{"formula": "SrCu3O4", "sg": "No. 65", "xc": "MACE-MPA-0 (machine-learned potential)", "volume of the unit cell (Z = 2) [Å³]": 221.4}
{"formula": "TlTeSe2", "sg": "No. 2", "xc": "r2SCAN+rVV10", "volume of the unit cell [Å³]": 244.3, "number of atoms in the cell": 8}
{"formula": "Ca2CuAuZn4Sn2", "sg": "No. 38", "xc": "PET-OMAD-S (machine-learned potential)", "volume of the unit cell [Å³]": 402.0, "number of formula units Z": 2}
{"formula": "NbZrCGe", "sg": "No. 187", "xc": "DFT (PBEsol)", "volume of the unit cell (Z = 2) [Å³]": 119.9}
{"formula": "RbP3O8", "sg": "P-3", "xc": "DFT (r2SCAN)", "volume of the unit cell [Å³]": 155.6, "number of formula units Z": 1}
{"formula": "rock-salt caesium hydride", "sg": "No. 225", "xc": "PBE0", "volume of the unit cell (8 atoms) [Å³]": 261.8}
{"formula": "MgHf2Ir", "sg": "No. 225", "xc": "r2SCAN+SOC", "volume of the unit cell [Å³]": 295.7, "number of atoms in the cell": 16}
{"formula": "TiNb4", "sg": "No. 166", "xc": "BLYP", "volume of the unit cell (hexagonal axes) [Å³]": 279.4, "number of formula units Z": 3, "volume per atom [Å³]": 18.62}
{"formula": "BaCaRh4In2", "sg": "No. 10", "xc": "PET-OMat-S (machine-learned potential)", "volume of the unit cell [Å³]": 200.4, "number of formula units Z": 1}
{"formula": "Sr4Fe2Ti2O11", "sg": "No. 65", "xc": "r2SCAN+U", "volume of the unit cell [Å³]": 473.9, "number of atoms in the cell": 38, "volume per atom [Å³]": 12.47}
{"formula": "Pb4Hf2ZrNbO12", "sg": "I4/mmm", "xc": "MACE-MPA-0 (machine-learned potential)", "volume of the unit cell (Z = 2) [Å³]": 574.2}
{"formula": "CsIn2", "sg": "No. 74", "xc": "optPBE-vdW", "volume of the unit cell [Å³]": 464.7, "number of formula units Z": 4}
{"formula": "Pb2CdSnTe4", "sg": "No. 160", "xc": "hybrid DFT (HSE06)", "volume of the unit cell (hexagonal axes, Z = 3) [Å³]": 774.2}
{"formula": "strontium dioxide (SrO2)", "sg": "No. 63", "xc": "PET-OMat-S (machine-learned potential)", "volume of the unit cell (12 atoms) [Å³]": 212.8}
{"formula": "Cu2CdSnSeS3", "sg": "Cm", "xc": "MACE-MPA-0 (machine-learned potential)", "volume of the unit cell [Å³]": 361.9, "number of atoms in the cell": 16}
{"formula": "In2Au2O3S3", "sg": "No. 5", "xc": "DFT (PBEsol)", "volume of the unit cell (Z = 2) [Å³]": 352.5}